Calculated properties

Ti<sub>4</sub>Ir<sub>3</sub>Zn [Fmmm] | r2SCAN | average interband ε₂ between 800 and 2500 nm: 43
Ti4GaC2 [Cmcm] | r2SCAN | average interband ε₂ between 800 and 2500 nm: 25
Sc3PdZn3Ge2 [P-62m] | r2SCAN | average interband ε₂ between 800 and 2500 nm: 28
SrCuGa2Si [Imm2] | r2SCAN | average interband ε₂ between 800 and 2500 nm: 22
Pd<sub>8</sub>In<sub>2</sub>S [P4/mmm] | r2SCAN | average interband ε₂ between 800 and 2500 nm: 52
La<sub>4</sub>IrAsS<sub>2</sub> [P2/m] | r2SCAN+rVV10 | average interband ε₂ between 800 and 2500 nm: 7.8
Sr<sub>2</sub>In<sub>17</sub> [R-3m] | r2SCAN | average interband ε₂ between 800 and 2500 nm: 86